Crystal; Symmetry; Case; Theory; Adsorption energy of N by r2SCAN [eV]
Y₃FeGe₃; No. 12; (010)-oriented surface, slab: large; r2SCAN meta-GGA; -2.42